Task: estimate the r²SCAN result for SnNa2SiS4 (I-42m).
Answer: cell volume 374.7 Å³, number of atoms in the cell 16 and volume per atom 23.42 Å³

Task: estimate the r²SCAN+rVV10 result for SnScCuS3 (Pnma).
Answer: cell volume (Z = 4) 462.2 Å³

Task: estimate the PET-OMAD-S (machine-learned potential) result for CaBGeH (P3m1).
Answer: cell volume 51.50 Å³ and number of atoms in the cell 4

Q: What does PET-OMat-S (machine-learned potential) give for Au3Co3Fe2 (P4mm)?
A: The cell volume (8 atoms) is 111.7 Å³ and the volume per atom is 13.96 Å³.

Task: estimate the PBEsol result for Ca3AsI3 (Pm-3m).
Answer: cell volume (Z = 1) 232.2 Å³

Task: estimate the WC result for ZnSiN2 (P3m1).
Answer: cell volume 41.91 Å³, number of atoms in the cell 4 and volume per atom 10.48 Å³

Q: What does PBEsol give for AlAg3Sc2Lu2 (P-4m2)?
A: The cell volume (8 atoms) is 164.0 Å³.

Q: What does r²SCAN+rVV10 give for Zr5SnBa4O15 (Cmmm)?
A: The cell volume (Z = 2) is 731.8 Å³.

Task: estimate the r²SCAN result for ZrSi5Ge6 (Cm).
Answer: cell volume 508.5 Å³, number of atoms in the cell 24 and volume per atom 21.19 Å³

Task: estimate the r²SCAN result for GeO (P213).
Answer: cell volume (Z = 4) 115.2 Å³ and volume per atom 14.39 Å³

Task: estimate the rev-vdW-DF2 result for PtVS2Te2 (P2/m).
Answer: cell volume (6 atoms) 133.8 Å³ and volume per atom 22.31 Å³

Task: estimate the r²SCAN result for In5RuLa (P4/mmm).
Answer: cell volume 169.9 Å³ and number of formula units Z 1

Task: estimate the PET-OMAD-S (machine-learned potential) result for NaCl-type LaP.
Answer: cell volume (Z = 4) 215.4 Å³

Task: estimate the r²SCAN+rVV10 result for LaSr2P2 (P-3m1).
Answer: cell volume (5 atoms) 179.5 Å³

Task: estimate the PBE result for DyMg7 (Im-3m).
Answer: cell volume 389.1 Å³, number of atoms in the cell 16 and volume per atom 24.32 Å³

Task: estimate the PBE result for Ruddlesden–Popper Nb2SrLi2O7 (I4/mmm).
Answer: cell volume 294.3 Å³ and number of atoms in the cell 24

Task: estimate the r²SCAN result for AlIr2Ta2Sb (I-42d).
Answer: cell volume 455.3 Å³ and number of atoms in the cell 24

Task: estimate the r²SCAN result for InSc2AlN4 (P2/m).
Answer: cell volume 88.19 Å³, number of formula units Z 1 and volume per atom 11.02 Å³

Task: estimate the PBEsol result for ZrAgRbF6 (P312).
Answer: cell volume (Z = 1) 180.6 Å³

Task: estimate the MACE-MPA-0 (machine-learned potential) result for SrH2GeO2BrCl (Cm).
Answer: cell volume (16 atoms) 284.6 Å³ and volume per atom 17.79 Å³

Task: estimate the r²SCAN+U result for MoVF6 (P312).
Answer: cell volume 99.84 Å³ and number of atoms in the cell 8

Q: What does PET-OMat-S (machine-learned potential) give for NbTaLi2O6 (Amm2)?
A: The cell volume is 288.0 Å³, the number of formula units Z is 2 and the volume per atom is 14.40 Å³.

Task: estimate the r²SCAN result for In4Sc2Na3K3O12 (P-3m1).
Answer: cell volume (24 atoms) 315.6 Å³ and volume per atom 13.15 Å³

Task: estimate the PBEsol result for Ni6RhCr (P4/mmm).
Answer: cell volume (Z = 1) 87.30 Å³